| Formula | Space group | Method | Result |
|---|---|---|---|
| In2P2S6 | Pc | r2SCAN+rVV10 | electron density of states mass 2.6 m_e; effective density of conduction states at 300 K 1e+20 per cm³; distance to the next conduction band 0.18 eV; hole mass 1.1 m_e; hole density of states mass 1.8 m_e; effective density of valence states at 300 K 6e+19 per cm³ |
| Rb2Li2CeS4 | C2/m, no. 12 | r2SCAN+rVV10 | electron density of states mass 28 m_e; effective density of conduction states at 300 K 3.7e+21 per cm³; distance to the next conduction band 0.01 eV; hole mass 2.4 m_e; hole density of states mass 3.2 m_e; effective density of valence states at 300 K 1.4e+20 per cm³ |
| Ba2FeInO5 | Imma, no. 74 | r2SCAN+U | electron density of states mass 0.45 m_e; effective density of conduction states at 300 K 7.6e+18 per cm³; distance to the next conduction band of its spin 0.23 eV; hole mass 0.75 m_e; hole density of states mass 1.9 m_e; effective density of valence states at 300 K 6.8e+19 per cm³ |
| Cs2HgGeTe4 | I-42m, no. 121 | r2SCAN+rVV10 | electron density of states mass 0.35 m_e; effective density of conduction states at 300 K 5.3e+18 per cm³; distance to the next conduction band 1.78 eV; hole mass 0.88 m_e; hole density of states mass 1.5 m_e; effective density of valence states at 300 K 4.4e+19 per cm³ |